Simulation summary

ordered In0.8Ga0.2N (space group P21) by an estimate of the branch point (r²SCAN) → charge neutrality level above the VBM 1.39 eV